Simulation summary

Formula	Symmetry	Functional	Result
Y3Rh4In	P4/mmm	r2SCAN	electric field gradient Vzz at Rh 4.14 ×10²¹ V/m²; Rh quadrupolar asymmetry parameter ηQ 0.57; electric field gradient Vzz at In -0.97 ×10²¹ V/m²; In quadrupolar asymmetry parameter ηQ 0.00; absolute value of eQV_zz/h at the indium nucleus 18.1 MHz; frequency of the uppermost In NQR line 3.01 MHz
Ba2InGeTe5	Cmc21	r2SCAN+rVV10	plasma frequency 1.71 eV; vF,rms 3.22 ×10⁵ m/s; product of electrical resistivity ρ and carrier mean free path λ 62.4 ×10⁻¹⁶ Ω m²; ωp,min 0.50 eV; highest plasma frequency ωp in any direction 2.42 eV; ρλ product along the best axis 36.4 ×10⁻¹⁶ Ω m²
MgCd2Se3	Cc	r2SCAN	lattice parameter a 7.431 Å; b 12.87 Å; unit cell dimension c 7.438 Å; density 4.814 g/cm³; mean nearest-neighbor separation 2.600 Å; lattice angle β of the conventional cell 109.5 deg
Ca3Cu3(AsO4)4	P21/c	r2SCAN shifted to the HSE06 gap	n (λ = 589 nm, E at 11° to a) 1.74; index of refraction along b at a wavelength of 589 nm 1.80; n(589 nm) at 16° from c 1.82
HoTe(100)/GeS(100) stack	-	r2SCAN+rVV10	d_min (film–substrate) 2.70 Å; potential step due to the interface dipole -0.49 eV
La2Ir5Si4	Fmmm	r2SCAN	⟨ε2^inter⟩ (800–2500 nm) 22
SrAs2Se4	P1	r2SCAN+rVV10	elastic constant C24 1.0 GPa; elastic constant C25 1.3 GPa; elastic constant C26 0.3 GPa; elastic constant C34 0.2 GPa; elastic constant C35 0.7 GPa; elastic constant C36 0.2 GPa
Na2Ni2FeO6	C2/m	r2SCAN+U	calculated band gap 0.99 eV